Computed values

Ti$_5$V$_5$Si$_6$ (space group Amm2, no. 38) | r2SCAN | D(E$_F$): 0.59 per eV per atom